r2SCAN meta-GGA gives Ca3Pd4P4 (Pmmm) a Drude plasma frequency of 3.12 eV, an rms Fermi velocity ⟨v_F²⟩^(1/2) of 4.90 ×10⁵ m/s, a resistivity–mean free path product (ρλ) of 26.0 ×10⁻¹⁶ Ω m², a lowest free-carrier plasma energy of 2.75 eV, an ω_p,max of 3.68 eV and a ρ_0λ along the best axis of 18.9 ×10⁻¹⁶ Ω m².
r2SCAN meta-GGA gives Sr2Cu3P4 (Ibam) a Drude plasma frequency of 3.33 eV, an rms Fermi velocity ⟨v_F²⟩^(1/2) of 5.86 ×10⁵ m/s, a resistivity–mean free path product (ρλ) of 26.9 ×10⁻¹⁶ Ω m², a lowest free-carrier plasma energy of 2.81 eV, an ω_p,max of 3.74 eV and a ρ_0λ along the best axis of 22.9 ×10⁻¹⁶ Ω m².
r2SCAN meta-GGA predicts that NiPdAs6 (C2/m) has a Drude plasma frequency of 3.39 eV, an rms Fermi velocity ⟨v_F²⟩^(1/2) of 3.90 ×10⁵ m/s, a resistivity–mean free path product (ρλ) of 18.2 ×10⁻¹⁶ Ω m², a lowest free-carrier plasma energy of 3.28 eV, an ω_p,max of 3.48 eV and a ρ_0λ along the best axis of 17.4 ×10⁻¹⁶ Ω m².
r2SCAN meta-GGA gives MgRhAg (P3m1) a Drude plasma frequency of 4.25 eV, an rms Fermi velocity ⟨v_F²⟩^(1/2) of 4.96 ×10⁵ m/s, a resistivity–mean free path product (ρλ) of 15.7 ×10⁻¹⁶ Ω m², a lowest free-carrier plasma energy of 3.91 eV, an ω_p,max of 4.41 eV and a ρ_0λ along the best axis of 15.5 ×10⁻¹⁶ Ω m².
r2SCAN meta-GGA gives CaGa8 (I4/mmm) a Drude plasma frequency of 6.44 eV, an rms Fermi velocity ⟨v_F²⟩^(1/2) of 9.70 ×10⁵ m/s, a resistivity–mean free path product (ρλ) of 12.3 ×10⁻¹⁶ Ω m², a lowest free-carrier plasma energy of 5.88 eV, an ω_p,max of 7.44 eV and a ρ_0λ along the best axis of 9.85 ×10⁻¹⁶ Ω m².
r2SCAN+rVV10 predicts that Ca2LaMgN (P4/mmm) has a Drude plasma frequency of 2.20 eV, an rms Fermi velocity ⟨v_F²⟩^(1/2) of 3.39 ×10⁵ m/s, a resistivity–mean free path product (ρλ) of 37.2 ×10⁻¹⁶ Ω m², a lowest free-carrier plasma energy of 2.03 eV, an ω_p,max of 2.29 eV and a ρ_0λ along the best axis of 35.5 ×10⁻¹⁶ Ω m².
r2SCAN meta-GGA predicts that BaRuSn3 (I4mm) has a Drude plasma frequency of 3.20 eV, an rms Fermi velocity ⟨v_F²⟩^(1/2) of 3.56 ×10⁵ m/s, a resistivity–mean free path product (ρλ) of 19.2 ×10⁻¹⁶ Ω m², a lowest free-carrier plasma energy of 2.99 eV, an ω_p,max of 3.59 eV and a ρ_0λ along the best axis of 17.5 ×10⁻¹⁶ Ω m².
r2SCAN meta-GGA gives Pd5HgAs (P4/mmm) a Drude plasma frequency of 4.92 eV, an rms Fermi velocity ⟨v_F²⟩^(1/2) of 6.54 ×10⁵ m/s, a resistivity–mean free path product (ρλ) of 14.4 ×10⁻¹⁶ Ω m², a lowest free-carrier plasma energy of 4.83 eV, an ω_p,max of 5.10 eV and a ρ_0λ along the best axis of 12.4 ×10⁻¹⁶ Ω m².
r2SCAN meta-GGA predicts that Cu3Au-type MnZn3 has a Drude plasma frequency of 4.45 eV, an rms Fermi velocity ⟨v_F²⟩^(1/2) of 5.25 ×10⁵ m/s and a resistivity–mean free path product (ρλ) of 15.1 ×10⁻¹⁶ Ω m².
r2SCAN meta-GGA predicts that Sc6CoP2 (P-62m) has a Drude plasma frequency of 2.07 eV, an rms Fermi velocity ⟨v_F²⟩^(1/2) of 2.47 ×10⁵ m/s, a resistivity–mean free path product (ρλ) of 30.3 ×10⁻¹⁶ Ω m², a lowest free-carrier plasma energy of 1.38 eV, an ω_p,max of 3.01 eV and a ρ_0λ along the best axis of 15.4 ×10⁻¹⁶ Ω m².
r2SCAN meta-GGA gives YPt4Ga (Cmcm) a Drude plasma frequency of 3.56 eV, an rms Fermi velocity ⟨v_F²⟩^(1/2) of 4.58 ×10⁵ m/s, a resistivity–mean free path product (ρλ) of 20.1 ×10⁻¹⁶ Ω m², a lowest free-carrier plasma energy of 2.20 eV, an ω_p,max of 4.80 eV and a ρ_0λ along the best axis of 12.1 ×10⁻¹⁶ Ω m².
r2SCAN meta-GGA gives Sc6Rh5 (Immm) a Drude plasma frequency of 3.64 eV, an rms Fermi velocity ⟨v_F²⟩^(1/2) of 4.39 ×10⁵ m/s, a resistivity–mean free path product (ρλ) of 17.5 ×10⁻¹⁶ Ω m², a lowest free-carrier plasma energy of 3.32 eV, an ω_p,max of 3.82 eV and a ρ_0λ along the best axis of 15.7 ×10⁻¹⁶ Ω m².